Calculated properties

With MS2, we obtain for Au2InSn3 (P-4m2) a conventional cell volume of 144.9 Å³, a number of atoms in the cell of 6 and a volume per atom of 24.14 Å³.
Calculations on C20H14F4N4O2 (P-1) with r2SCAN+rVV10 yield a conventional cell volume (44 atoms) of 403.0 Å³.
Calculations on YSc4Ni5 (P4/mmm) with DFT-PBEsol yield a conventional cell volume (10 atoms) of 158.4 Å³.
Calculations on Sc3In2Te6 (C2/m) with DFT-PBEsol yield a conventional cell volume (22 atoms) of 661.6 Å³.
Calculations on In3V3As8 (Pm) with DFT-PBE yield a conventional cell volume (14 atoms) of 346.7 Å³.
With SevenNet-l3i5 (machine-learned potential), we obtain for Ti2TaNbNi2Ga10 (I4/mmm) a conventional cell volume of 498.3 Å³ and a number of formula units Z of 2.
Calculations on fcc cobalt with vdW-DF yield a conventional cell volume of 45.55 Å³ and a number of atoms in the cell of 4.
Calculations on stumpflite (PtSb) with optB88-vdW yield a conventional cell volume of 86.63 Å³ and a number of formula units Z of 2.